[DFT-r2SCAN] Zr4C2Te [R-3m, #166]: Zr 4d partial density of states at the Fermi level per eV per Zr atom = 0.47, C 2p partial density of states at the Fermi level per eV per C atom = 0.085, Te 5s partial density of states at the Fermi level per eV per Te atom = 0.007, Te 5p partial density of states at the Fermi level per eV per Te atom = 0.17
[DFT-r2SCAN] La-Zn-Sn compound La2Zn2Sn [Cmmm, #65]: La 5d partial density of states at the Fermi level per eV per La atom = 1.20, La 4f partial density of states at the Fermi level per eV per La atom = 0.11, Zn 3d partial density of states at the Fermi level per eV per Zn atom = 0.012, Sn 5s partial density of states at the Fermi level per eV per Sn atom = 0.023, Sn 5p partial density of states at the Fermi level per eV per Sn atom = 0.21
[DFT-r2SCAN] Sc-Ni-Sn compound ScNi2Sn [P63/mmc, #194]: Sc 3d partial density of states at the Fermi level per eV per Sc atom = 0.61, Ni 3d partial density of states at the Fermi level per eV per Ni atom = 0.41, Sn 5s partial density of states at the Fermi level per eV per Sn atom = 0.020, Sn 5p partial density of states at the Fermi level per eV per Sn atom = 0.46
[r²SCAN+rVV10] Y6Sb2AsTe3 [C2/m, #12]: Y 4d partial density of states at the Fermi level per eV per Y atom = 0.57, Sb 5s partial density of states at the Fermi level per eV per Sb atom = 0.004, Sb 5p partial density of states at the Fermi level per eV per Sb atom = 0.077, As 4s partial density of states at the Fermi level per eV per As atom = 0.003, As 4p partial density of states at the Fermi level per eV per As atom = 0.038, Te 5s partial density of states at the Fermi level per eV per Te atom = 0.003
[DFT-r2SCAN] lanthanum cobalt iridium phosphide (La2Co3IrP4) [P-4m2, #115]: La 5d partial density of states at the Fermi level per eV per La atom = 0.43, La 4f partial density of states at the Fermi level per eV per La atom = 0.082, Co 3d partial density of states at the Fermi level per eV per Co atom = 0.62, Ir 5d partial density of states at the Fermi level per eV per Ir atom = 0.49, P 3p partial density of states at the Fermi level per eV per P atom = 0.23
[DFT-r2SCAN] potassium rhodium osmium oxide (K2RhOs3O12) [R-3m, #166]: Rh 4d partial density of states at the Fermi level per eV per Rh atom = 0.41, Os 5d partial density of states at the Fermi level per eV per Os atom = 0.97, O 2p partial density of states at the Fermi level per eV per O atom = 0.24
[DFT-r2SCAN] Pt-Cu-Zn compound Pt3Cu2Zn4 [C2/m, #12]: Pt 5d partial density of states at the Fermi level per eV per Pt atom = 0.25, Cu 3d partial density of states at the Fermi level per eV per Cu atom = 0.098, Zn 3d partial density of states at the Fermi level per eV per Zn atom = 0.009
[DFT-r2SCAN] In2AsSe [P4/mmm, #123]: In 5s partial density of states at the Fermi level per eV per In atom = 0.17, In 5p partial density of states at the Fermi level per eV per In atom = 0.096, As 4s partial density of states at the Fermi level per eV per As atom = 0.018, As 4p partial density of states at the Fermi level per eV per As atom = 0.14, Se 4p partial density of states at the Fermi level per eV per Se atom = 0.14
[DFT-r2SCAN] CaPdSb [P-6m2]: Ca 3d partial density of states at the Fermi level per eV per Ca atom = 0.20, Pd 4d partial density of states at the Fermi level per eV per Pd atom = 0.23, Sb 5s partial density of states at the Fermi level per eV per Sb atom = 0.017, Sb 5p partial density of states at the Fermi level per eV per Sb atom = 0.51
[DFT-r2SCAN] CeAcVN4 [Cmcm]: Ce 5d partial density of states at the Fermi level per eV per Ce atom = 0.010, Ce 4f partial density of states at the Fermi level per eV per Ce atom = 0.080, Ac 6d partial density of states at the Fermi level per eV per Ac atom = 0.010, Ac 5f partial density of states at the Fermi level per eV per Ac atom = 0.008, V 3d partial density of states at the Fermi level per eV per V atom = 0.049, N 2p partial density of states at the Fermi level per eV per N atom = 0.074
[DFT-r2SCAN] V-Ni compound VNi6 [R-3m, #166]: V 3d partial density of states at the Fermi level per eV per V atom = 1.12, Ni 3d partial density of states at the Fermi level per eV per Ni atom = 0.77
[DFT-r2SCAN] Mg-Au-In compound Mg4AuIn [Pmmm, #47]: Au 5d partial density of states at the Fermi level per eV per Au atom = 0.026, In 5s partial density of states at the Fermi level per eV per In atom = 0.051, In 5p partial density of states at the Fermi level per eV per In atom = 0.74
[r²SCAN+rVV10] La6SbTe3S2 [C2/m, #12]: S 3p partial density of states at the Fermi level per eV per S atom = 0.030
[r²SCAN+rVV10] AgCu2AsTe4 [I-42m, #121]: Ag 4d partial density of states at the Fermi level per eV per Ag atom = 0.041, Cu 3d partial density of states at the Fermi level per eV per Cu atom = 0.094, As 4s partial density of states at the Fermi level per eV per As atom = 0.064, As 4p partial density of states at the Fermi level per eV per As atom = 0.032, Te 5s partial density of states at the Fermi level per eV per Te atom = 0.004, Te 5p partial density of states at the Fermi level per eV per Te atom = 0.20
[r²SCAN+rVV10] silver bismuth selenide (AgBiSe3) [Cmcm, #63]: Ag 4d partial density of states at the Fermi level per eV per Ag atom = 0.036, Bi 6s partial density of states at the Fermi level per eV per Bi atom = 0.00, Bi 6p partial density of states at the Fermi level per eV per Bi atom = 0.044, Se 4p partial density of states at the Fermi level per eV per Se atom = 0.084
[DFT-r2SCAN] LaNi4Cu8 [I4/mmm]: La 5d partial density of states at the Fermi level per eV per La atom = 0.42, La 4f partial density of states at the Fermi level per eV per La atom = 0.069, Ni 3d partial density of states at the Fermi level per eV per Ni atom = 0.75, Cu 3d partial density of states at the Fermi level per eV per Cu atom = 0.12